{"formula": "In2AgBa", "sg": "#166", "xc": "r²SCAN", "unit cell volume (hexagonal axes) [Å³]": 373.4, "number of atoms in the cell": 12}